According to GFN1-xTB (tight binding), ordered Ga0.8Al0.2N (R3m) has a frequency of the lowest Γ-point optical mode (negative values denote imaginary frequencies) of 63.96 cm⁻¹.

According to EAM (force field), MgAgCu2 (I-4m2) has a frequency of the lowest Γ-point optical mode (negative values denote imaginary frequencies) of 103.9 cm⁻¹.

According to r2SCAN meta-GGA, HfZr2 (P6/mmm) (-0.5% biaxial strain in the (0001) plane) has a frequency of the lowest Γ-point optical mode (negative values denote imaginary frequencies) of 104.2 cm⁻¹.

At the r2SCAN meta-GGA level, FeMn3B2 (Fmm2) shows a frequency of the lowest Γ-point optical mode (negative values denote imaginary frequencies) of 255.7 cm⁻¹.